r²SCAN run on RhPt3Si4 (Pm, No. 6) finished: plasma frequency = 4.28 eV, rms Fermi velocity = 6.81 ×10⁵ m/s, resistivity times mean free path = 19.4 ×10⁻¹⁶ Ω m², lowest plasma frequency = 3.83 eV, highest plasma frequency = 4.89 eV, resistivity times mean free path along best axis = 16.0 ×10⁻¹⁶ Ω m²